Simulation summary

Crystal & Theory & Density of states within about 0.4 eV of the Fermi level [states/eV per atom] \\
\hline
B33 PtZr & hybrid DFT (HSE06) & 0.370 \\